NaF2 [Immm] by r²SCAN+rVV10 → total spin moment 0.00 μB/formula unit
rhombohedral B2CrO6Y [R-3, rhombohedral] by r2SCAN (remark: the magnetic order is undecided) → total spin moment 0.00 μB per formula unit
monoclinic Ga5N7TiZn [Cm, monoclinic] by r2SCAN → total spin moment 0.00 μB per formula unit
hexagonal AsO4Tl3 [P6_3, hexagonal] by HSE06 → net magnetic moment 0.00 μB per formula unit
tetragonal AlBa2CuMn2P4 [P4_2/nmc, tetragonal] by r2SCAN → total spin moment 0.00 μB per formula unit
hexagonal AsCa2La3Sb3 [P6_3/mcm, hexagonal] by r2SCAN → net magnetic moment 0.44 μB per formula unit
monoclinic CaFeO4Sc [P2_1/c, monoclinic] by r²SCAN+U → magnetic moment per formula unit 0.00 μB
orthorhombic Ga2PdTm [Cmcm, orthorhombic] by r2SCAN (remark: 4f moments left out) → net magnetic moment 0.00 μB per formula unit
orthorhombic GdRhSi [Pnma, orthorhombic] by r2SCAN → magnetic moment per formula unit 0.00 μB
hexagonal AsKZn [P-6m2, hexagonal] by r²SCAN+rVV10 → net moment per formula unit 0.00 μB
rhombohedral B2CaEu2O6 [R-3m, rhombohedral] by r2SCAN → net magnetic moment 14.00 μB per formula unit
orthorhombic Fe9Si [Cmmm, orthorhombic] by PBE → magnetic moment 18.22 μB per formula unit
rhombohedral BeGaPSe [R3m, rhombohedral] by r2SCAN → magnetic moment 0.00 μB per formula unit
rhombohedral I6YZr [R32, rhombohedral] by r²SCAN+rVV10 → magnetic moment 0.00 μB per formula unit
orthorhombic AgLaO3 [Pnma, orthorhombic] by r2SCAN → magnetic moment 0.00 μB/formula unit
tetragonal AuFe5Pt4 [P4/mmm, tetragonal] by r2SCAN → net magnetic moment 17.41 μB per formula unit
Heusler MnNi2Sb [Fm-3m, cubic] by PBEsol (remark: the magnetic order is undecided) → total spin moment 3.87 μB per formula unit
tetragonal P2Ru2Tb [I4/mmm, tetragonal] by PBEsol+U+SOC (remark: other calculations of this phase find no net moment) → magnetic moment per formula unit 6.05 μB
cubic H6K2Pt [Fm-3m, cubic] by r2SCAN → total spin moment per formula unit 0.00 μB
Mn2Ga3 [P-3m1] by r2SCAN (remark: the magnetic order is undecided) → net moment 6.59 μB/formula unit
LiBaBi [P-6m2] by r2SCAN → total spin moment per formula unit 0.00 μB
Ba2MnTeO6 [Fm-3m] by r²SCAN+U → magnetic moment per formula unit 0.00 μB
tetragonal Ba2CuIO2 [I4/mmm, tetragonal] by r²SCAN+rVV10 → magnetic moment per formula unit 0.00 μB
orthorhombic AsCsSr [Pnma, orthorhombic] by r²SCAN+rVV10 → total spin moment 0.00 μB per formula unit
rhombohedral Br6In2NpRb [R3, rhombohedral] by r²SCAN+rVV10 → net magnetic moment 4.0 μB per formula unit
Sc2PI2 [R-3m] by vdW-DF3-opt2 → total magnetic moment 0.00 μB/formula unit
tetragonal InMo2Ti [P4/nmm, tetragonal] by r2SCAN → net moment per formula unit 0.00 μB
orthorhombic Ce2CsCuS3Se [Cmcm, orthorhombic] by r²SCAN+rVV10 → magnetic moment 0.00 μB per formula unit
orthorhombic N5TaTi2VZr [Imm2, orthorhombic] by PBE (remark: another spin order may be lower) → total magnetic moment per formula unit 1.01 μB
orthorhombic Au2IrO5Pt2 [Pmn2_1, orthorhombic] by r2SCAN (remark: the magnetic order is undecided) → net moment per formula unit 0.76 μB
hexagonal EuMoN2 [P6_3/mmc, hexagonal] by PBE → net moment 7.0 μB/formula unit
Pd2HfGa [Fm-3m] by vdW-DF-cx → total spin moment 0.00 μB per formula unit